Ba<sub>6</sub>HgTe<sub>3</sub>I<sub>2</sub> in C2/m by r²SCAN+rVV10 → number of 5p electrons per tellurium atom in filled states 5.4, Te 5p-band center vs. E<sub>F</sub> (occupied states) -3.34 eV, number of 5p electrons per iodine atom in filled states 5.7, I 5p-band center vs. E<sub>F</sub> (occupied states) -5.35 eV
Ca2MgAl in P4/mmm by DFT-r2SCAN → number of 3p electrons per aluminum atom in filled states 3.3, Al 3p-band center vs. E<sub>F</sub> (occupied states) -1.13 eV
C<sub>11</sub>H<sub>9</sub>FN<sub>2</sub>O<sub>2</sub> in P-1 by r²SCAN+rVV10 → number of 2p electrons per carbon atom in filled states 2.6, centre of gravity of the occupied C 2p states with respect to the top of the valence band -4.82 eV, number of 1s electrons per hydrogen atom in filled states 0.6, centre of gravity of the occupied H 1s states with respect to the top of the valence band -5.61 eV, number of 2p electrons per oxygen atom in filled states 4.6, centre of gravity of the occupied O 2p states with respect to the top of the valence band -3.22 eV
YbH<sub>2</sub>P<sub>2</sub>O<sub>7</sub> in C2/c by DFT-r2SCAN → number of 5d electrons per ytterbium atom in filled states 0.7, Yb 5d-band center vs. E<sub>F</sub> (occupied states) -8.83 eV, number of 4f electrons per ytterbium atom in filled states 14, number of 1s electrons per hydrogen atom in filled states 0.1, H 1s-band center vs. E<sub>F</sub> (occupied states) -10.00 eV
Sc2Pd9Zn in P4/mmm by DFT-r2SCAN → number of 3d electrons per scandium atom in filled states 1.7, Sc 3d-band center vs. E<sub>F</sub> (occupied states) -2.56 eV, number of 4d electrons per palladium atom in filled states 9.4, Pd 4d-band center vs. E<sub>F</sub> (occupied states) -2.67 eV, number of 3d electrons per zinc atom in filled states 10, Zn 3d-band center vs. E<sub>F</sub> (occupied states) -6.88 eV
K<sub>7</sub>AuH<sub>5</sub> in Cmcm by r²SCAN+rVV10 → number of 3p electrons per potassium atom in filled states 6.0, K 3p-band center vs. E<sub>F</sub> (occupied states) -15.97 eV, number of 5d electrons per gold atom in filled states 9.9, Au 5d-band center vs. E<sub>F</sub> (occupied states) -4.42 eV, number of 1s electrons per hydrogen atom in filled states 1.6, H 1s-band center vs. E<sub>F</sub> (occupied states) -3.41 eV
YBiHgO<sub>4</sub> in C2/m by DFT-r2SCAN → number of 5d electrons per mercury atom in filled states 9.7, centre of gravity of the occupied Hg 5d states with respect to the top of the valence band -6.76 eV, number of 2p electrons per oxygen atom in filled states 5.0, centre of gravity of the occupied O 2p states with respect to the top of the valence band -2.56 eV
ZrPd<sub>3</sub>Zn<sub>2</sub> in P-3m1 by DFT-r2SCAN → number of 4d electrons per zirconium atom in filled states 3.0, Zr 4d-band center vs. E<sub>F</sub> (occupied states) -2.95 eV, number of 4d electrons per palladium atom in filled states 9.4, Pd 4d-band center vs. E<sub>F</sub> (occupied states) -3.54 eV, number of 3d electrons per zinc atom in filled states 10, Zn 3d-band center vs. E<sub>F</sub> (occupied states) -7.38 eV
Rb2FePu3O12 in C2/m by r²SCAN+U → number of 5f electrons per plutonium atom in filled states 4.8, centre of gravity of the occupied Pu 5f states with respect to the top of the valence band -2.04 eV, number of 2p electrons per oxygen atom in filled states 4.5, centre of gravity of the occupied O 2p states with respect to the top of the valence band -2.66 eV
FeRh<sub>3</sub>Sb<sub>8</sub> in P2/m by DFT-r2SCAN → number of 5p electrons per antimony atom in filled states 3.2, Sb 5p-band center vs. E<sub>F</sub> (occupied states) -3.23 eV
Ca<sub>6</sub>AsN<sub>2</sub>Br<sub>3</sub> in C2/m by DFT-r2SCAN → number of 4p electrons per bromine atom in filled states 5.7, centre of gravity of the occupied Br 4p states with respect to the top of the valence band -4.22 eV
Sc2InN in R-3m by DFT-r2SCAN → number of 3d electrons per scandium atom in filled states 1.6, Sc 3d-band center vs. E<sub>F</sub> (occupied states) -2.37 eV, number of 5s electrons per indium atom in filled states 1.2, In 5s-band center vs. E<sub>F</sub> (occupied states) -5.27 eV, number of 5p electrons per indium atom in filled states 2.3, In 5p-band center vs. E<sub>F</sub> (occupied states) -2.31 eV
AgRh<sub>2</sub>F<sub>11</sub> in I4/mcm by DFT-r2SCAN → number of 4d electrons per silver atom in filled states 9.7, Ag 4d-band center vs. E<sub>F</sub> (occupied states) -0.89 eV, number of 4d electrons per rhodium atom in filled states 6.4, Rh 4d-band center vs. E<sub>F</sub> (occupied states) -4.55 eV, number of 2p electrons per fluorine atom in filled states 5.5, F 2p-band center vs. E<sub>F</sub> (occupied states) -3.64 eV
Hf<sub>3</sub>Nb<sub>3</sub>Ru<sub>10</sub>B<sub>4</sub> in Amm2 by DFT-r2SCAN → number of 5d electrons per hafnium atom in filled states 2.8, Hf 5d-band center vs. E<sub>F</sub> (occupied states) -2.76 eV, number of 4d electrons per niobium atom in filled states 4.0, Nb 4d-band center vs. E<sub>F</sub> (occupied states) -2.97 eV, number of 4d electrons per ruthenium atom in filled states 7.2, Ru 4d-band center vs. E<sub>F</sub> (occupied states) -2.89 eV
CaSbO<sub>2</sub>At in Cmcm by DFT-r2SCAN → number of 6p electrons per astatine atom in filled states 5.6, centre of gravity of the occupied At 6p states with respect to the top of the valence band -1.75 eV
Zr(C<sub>2</sub>O<sub>4</sub>)(OH)<sub>2</sub> in C2/c by DFT-r2SCAN → number of 2p electrons per oxygen atom in filled states 4.8, centre of gravity of the occupied O 2p states with respect to the top of the valence band -3.07 eV
Ca<sub>2</sub>Pd<sub>7</sub>ZnP<sub>3</sub> in I-4m2 by DFT-r2SCAN → number of 4d electrons per palladium atom in filled states 9.3, Pd 4d-band center vs. E<sub>F</sub> (occupied states) -3.30 eV, number of 3d electrons per zinc atom in filled states 10, Zn 3d-band center vs. E<sub>F</sub> (occupied states) -7.04 eV, number of 3p electrons per phosphorus atom in filled states 3.9, P 3p-band center vs. E<sub>F</sub> (occupied states) -4.02 eV
SnGeSe<sub>3</sub> in P2<sub>1</sub>/c by r²SCAN+rVV10 → number of 4p electrons per selenium atom in filled states 4.4, centre of gravity of the occupied Se 4p states with respect to the top of the valence band -2.66 eV
CaMg<sub>2</sub>In<sub>4</sub> in I4/mmm by DFT-r2SCAN → number of 5s electrons per indium atom in filled states 1.3, In 5s-band center vs. E<sub>F</sub> (occupied states) -5.51 eV, number of 5p electrons per indium atom in filled states 2.6, In 5p-band center vs. E<sub>F</sub> (occupied states) -2.84 eV
Ag(VO)<sub>2</sub>(PO<sub>4</sub>)<sub>2</sub> in P2<sub>1</sub>/c by r²SCAN+U → number of 4d electrons per silver atom in filled states 9.9, centre of gravity of the occupied Ag 4d states with respect to the top of the valence band -1.66 eV, number of 3d electrons per vanadium atom in filled states 2.9, centre of gravity of the occupied V 3d states with respect to the top of the valence band -4.28 eV, number of 3p electrons per phosphorus atom in filled states 1.0, centre of gravity of the occupied P 3p states with respect to the top of the valence band -6.68 eV
LiAgPd<sub>2</sub>F<sub>8</sub> in Cmmm by DFT-r2SCAN → number of 4d electrons per silver atom in filled states 9.7, centre of gravity of the occupied Ag 4d states with respect to the top of the valence band -1.31 eV, number of 4d electrons per palladium atom in filled states 8.0, centre of gravity of the occupied Pd 4d states with respect to the top of the valence band -3.31 eV, number of 2p electrons per fluorine atom in filled states 5.6, centre of gravity of the occupied F 2p states with respect to the top of the valence band -4.58 eV
Tl<sub>4</sub>InSbCl<sub>12</sub> in P4/mmm by r²SCAN+rVV10 → number of 6s electrons per thallium atom in filled states 2.0, centre of gravity of the occupied Tl 6s states with respect to the top of the valence band -2.61 eV, number of 6p electrons per thallium atom in filled states 0.7, number of 5s electrons per indium atom in filled states 0.8, centre of gravity of the occupied In 5s states with respect to the top of the valence band -5.88 eV, number of 5p electrons per indium atom in filled states 1.5
Y<sub>2</sub>Ni<sub>2</sub>Cu in Immm by DFT-r2SCAN → number of 4d electrons per yttrium atom in filled states 2.2, Y 4d-band center vs. E<sub>F</sub> (occupied states) -2.24 eV, number of 3d electrons per nickel atom in filled states 8.9, Ni 3d-band center vs. E<sub>F</sub> (occupied states) -1.89 eV, number of 3d electrons per copper atom in filled states 9.7, Cu 3d-band center vs. E<sub>F</sub> (occupied states) -3.06 eV
WCrFeAl in F-43m by DFT-r2SCAN → number of 5d electrons per tungsten atom in filled states 4.9, W 5d-band center vs. E<sub>F</sub> (occupied states) -3.04 eV, number of 3d electrons per chromium atom in filled states 5.3, Cr 3d-band center vs. E<sub>F</sub> (occupied states) -1.82 eV, number of 3d electrons per iron atom in filled states 6.9, Fe 3d-band center vs. E<sub>F</sub> (occupied states) -2.43 eV